Calculated properties

With r2SCAN meta-GGA, we obtain for hexagonal Ga2S3 a 1D u_rms(Ga) at 298 K of 0.101 Å and a 1D u_rms(S) at 298 K of 0.107 Å.
Calculations on CdZnSeS (space group R3m) with r2SCAN meta-GGA yield a 1D u_rms(Cd) at 298 K of 0.138 Å, a 1D u_rms(Zn) at 298 K of 0.121 Å, a 1D u_rms(Se) at 298 K of 0.121 Å and a 1D u_rms(S) at 298 K of 0.104 Å.
Calculations on NiGaCr4Se8 (space group F-43m) with r2SCAN meta-GGA yield a 1D u_rms(Ni) at 298 K of 0.094 Å, a 1D u_rms(Ga) at 298 K of 0.086 Å, a 1D u_rms(Cr) at 298 K of 0.082 Å and a 1D u_rms(Se) at 298 K of 0.083 Å.
With r2SCAN+rVV10, we obtain for C2H8ONI (space group P-1) a 1D u_rms(C) at 298 K of 0.183 Å, a 1D u_rms(H) at 298 K of 0.242 Å, a 1D u_rms(O) at 298 K of 0.194 Å, a 1D u_rms(N) at 298 K of 0.182 Å and a 1D u_rms(I) at 298 K of 0.179 Å.
With r2SCAN meta-GGA, we obtain for MoN3Y (space group No. 11) a 1D u_rms(Y) at 298 K of 0.069 Å, a 1D u_rms(Mo) at 298 K of 0.061 Å and a 1D u_rms(N) at 298 K of 0.083 Å.
With r2SCAN meta-GGA, we obtain for LaO3Rh (space group No. 62) a 1D u_rms(La) at 298 K of 0.073 Å, a 1D u_rms(Rh) at 298 K of 0.057 Å and a 1D u_rms(O) at 298 K of 0.083 Å.
With r2SCAN meta-GGA, we obtain for KNaSi2O5 (space group P21/c) a 1D u_rms(K) at 298 K of 0.135 Å, a 1D u_rms(Na) at 298 K of 0.112 Å, a 1D u_rms(Si) at 298 K of 0.082 Å and a 1D u_rms(O) at 298 K of 0.107 Å.
With r2SCAN meta-GGA, we obtain for Li2O6TeW (space group No. 14) a 1D u_rms(Li) at 298 K of 0.127 Å, a 1D u_rms(W) at 298 K of 0.078 Å, a 1D u_rms(Te) at 298 K of 0.080 Å and a 1D u_rms(O) at 298 K of 0.103 Å.